Calculated properties

HfSiO₄ (I4₁/amd, #141), Ti_{Hf}-V_{O} by hybrid DFT (HSE06) (remark: some electrons of Ti_Hf–v_O(-3) may be the host's own; shallow levels aren't counted) → lower limit of the stable charge-state range -3 e